Simulation summary

With r²SCAN, we obtain for sodium plumbite (Na2PbO2) (space group Pbcn, orthorhombic) a formation energy relative to the convex hull of 0.0 meV/atom, a cohesion energy of 3.58 eV/atom, a ρ of 5.49 g/cc and a DFT+SOC formation energy of -1.416 eV/atom. With r²SCAN, we obtain for Ba3 Sr3 Zn4 (space group Amm2, orthorhombic) a formation energy relative to the convex hull of 58 meV/atom, a cohesion energy of 1.85 eV/atom and a ρ of 4.11 g/cc. Calculations on B1 Cs1 K2 Se3 (space group Pmmn, orthorhombic) with r2SCAN+rVV10 yield a formation energy relative to the convex hull of 53 meV/atom, a cohesion energy of 3.48 eV/atom and a ρ of 3.14 g/cc. Calculations on Bi1 Lu1 O8 V2 (space group I-4m2, tetragonal) with r²SCAN yield a formation energy relative to the convex hull of 12 meV/atom, a cohesion energy of 5.89 eV/atom, a ρ of 6.28 g/cc and a DFT+SOC formation energy of -2.621 eV/atom. Calculations on potassium neodymium tetraphosphate (KNdP4O12) (space group C2/c, monoclinic) with r²SCAN (remark: 4f levels left out) yield a formation energy relative to the convex hull of 0.0 meV/atom and a ρ of 3.37 g/cc. Measurements on KNdP4O12 (monoclinic, P21) find a density of 3.38 g/cm³ (from lattice constants). Calculations on Sr2P2Se6 (space group R-3) with r2SCAN+rVV10 yield a formation energy relative to the convex hull of 88 meV/atom, a cohesion energy of 3.78 eV/atom and a ρ of 4.21 g/cc. Calculations on Ga2 Ge1 Na2 Se6 (space group Fdd2, orthorhombic) with r2SCAN+rVV10 yield a formation energy relative to the convex hull of 0.0 meV/atom, a cohesion energy of 3.43 eV/atom and a ρ of 4.14 g/cc. As measured, it has a density of 4.133 g/cm³ (orthorhombic, single crystal, calculated from X-ray cell). With r²SCAN, we obtain for F5 K3 Zn1 (space group I4/mcm, tetragonal) a formation energy relative to the convex hull of 63 meV/atom, a cohesion energy of 3.76 eV/atom and a ρ of 3.09 g/cc. With r2SCAN+rVV10, we obtain for C26H26F2O2Ti (space group C2, monoclinic) a formation energy relative to the convex hull of 191 meV/atom, a cohesion energy of 5.05 eV/atom and a ρ of 1.47 g/cc. Calculations on In1 La1 Se4 Sr2 (space group P2/m, monoclinic) with r2SCAN+rVV10 yield a formation energy relative to the convex hull of 109 meV/atom, a cohesion energy of 4.61 eV/atom and a ρ of 5.08 g/cc. With r2SCAN+U, we obtain for Ca2 O6 Re1 Ti1 (space group P21/m, monoclinic) a formation energy relative to the convex hull of 17 meV/atom, a ρ of 5.95 g/cc and a DFT+SOC formation energy of -2.928 eV/atom. Calculations on Cl9 Cr2 Na1 Rb3 (space group P-3m1, trigonal) with r2SCAN+U+rVV10 yield a formation energy relative to the convex hull of 18 meV/atom and a ρ of 3.11 g/cc. Calculations on Cu2 Li3 O4 (space group C2/m, monoclinic) with r²SCAN yield a formation energy relative to the convex hull of 8 meV/atom, a cohesion energy of 4.08 eV/atom and a ρ of 4.04 g/cc. With r2SCAN+U+rVV10, we obtain for Cl9 Cu1 Hg2 Rb3 (space group C2/m, monoclinic) a formation energy relative to the convex hull of 30 meV/atom, a ρ of 4.28 g/cc and a DFT+SOC formation energy of -1.366 eV/atom. Calculations on Cu6 F11 O1 (space group P1, triclinic) with r²SCAN yield a formation energy relative to the convex hull of 41 meV/atom, a cohesion energy of 3.68 eV/atom and a ρ of 5.01 g/cc. Calculations on C13H14BrN3O2 (space group P-1, triclinic) with r2SCAN+rVV10 yield a formation energy relative to the convex hull of 212 meV/atom, a cohesion energy of 4.87 eV/atom and a ρ of 1.67 g/cc. Calculations on Co1 K1 O3 Rb1 (space group P21/m, monoclinic) with r2SCAN+U yield a formation energy relative to the convex hull of 39 meV/atom and a ρ of 4.07 g/cc. With r2SCAN+rVV10, we obtain for Cs1 Pu1 S4 Si1 (space group P-1, triclinic) a formation energy relative to the convex hull of 0.0 meV/atom, a cohesion energy of 4.66 eV/atom, a ρ of 4.67 g/cc and a DFT+SOC formation energy of -1.564 eV/atom. With r²SCAN, we obtain for barium tellurate (BaTeO4) (space group I41/a, tetragonal) a formation energy relative to the convex hull of 56 meV/atom, a cohesion energy of 4.50 eV/atom, a ρ of 5.34 g/cc and a DFT+SOC formation energy of -1.882 eV/atom. With r2SCAN+rVV10, we obtain for Br4 Cs1 Mg1 Rb1 (space group P21/m, monoclinic) a formation energy relative to the convex hull of 31 meV/atom, a cohesion energy of 3.23 eV/atom and a ρ of 3.65 g/cc. With r2SCAN+rVV10, we obtain for K4ScNp3S8 (space group R-3m) a formation energy relative to the convex hull of 12 meV/atom, a cohesion energy of 4.91 eV/atom, a ρ of 4.67 g/cc and a DFT+SOC formation energy of -1.919 eV/atom. With r2SCAN+U, we obtain for Cu1 F6 Pb1 Tl2 (space group P-1, triclinic) a formation energy relative to the convex hull of 45 meV/atom, a ρ of 7.68 g/cc and a DFT+SOC formation energy of -2.005 eV/atom. With r2SCAN+rVV10, we obtain for Rb2 Se4 Sm1 Y1 (space group P2/m, monoclinic) (remark: 4f levels left out) a formation energy relative to the convex hull of 2 meV/atom and a ρ of 4.90 g/cc. With r²SCAN, we obtain for Li1 Nb1 Ru1 Sn1 (space group F-43m, cubic) a formation energy relative to the convex hull of 0.0 meV/atom, a cohesion energy of 4.83 eV/atom, a ρ of 8.47 g/cc and a DFT+SOC formation energy of -0.433 eV/atom. With r2SCAN+U, we obtain for Cu1 Ge2 O6 Zn1 (space group C2/c, monoclinic) a formation energy relative to the convex hull of 47 meV/atom and a ρ of 5.43 g/cc. With r2SCAN+rVV10, we obtain for C24H32CuN4O6 (space group P-1, triclinic) a formation energy relative to the convex hull of 126 meV/atom, a cohesion energy of 4.77 eV/atom and a ρ of 1.51 g/cc. With r2SCAN+U+rVV10, we obtain for Ag1 Br6 Fe2 I2 (space group P-1, triclinic) a formation energy relative to the convex hull of 110 meV/atom, a ρ of 4.15 g/cc and a DFT+SOC formation energy of -0.441 eV/atom. With r2SCAN+rVV10, we obtain for Cd2 Cl7 Cs2 K1 (space group I4/mmm, tetragonal) a formation energy relative to the convex hull of 28 meV/atom, a cohesion energy of 3.10 eV/atom and a ρ of 3.55 g/cc. Calculations on Li1 S2 Tl1 (space group Pna21, orthorhombic) with r²SCAN yield a formation energy relative to the convex hull of 0.0 meV/atom, a cohesion energy of 3.15 eV/atom, a ρ of 4.80 g/cc and a DFT+SOC formation energy of -0.755 eV/atom. With r2SCAN+rVV10, we obtain for Pu1 S2 Tl1 (space group P63/mmc, hexagonal) a formation energy relative to the convex hull of 0.0 meV/atom, a cohesion energy of 4.57 eV/atom, a ρ of 7.90 g/cc and a DFT+SOC formation energy of -1.460 eV/atom. Calculations on V2WO8 (space group Cm) with r²SCAN yield a formation energy relative to the convex hull of 25 meV/atom, a cohesion energy of 6.03 eV/atom, a ρ of 4.81 g/cc and a DFT+SOC formation energy of -2.388 eV/atom. With r2SCAN+U, we obtain for Ca1 La1 Mn1 Nb1 O6 (space group Pc, monoclinic) a formation energy relative to the convex hull of 0.0 meV/atom and a ρ of 5.48 g/cc.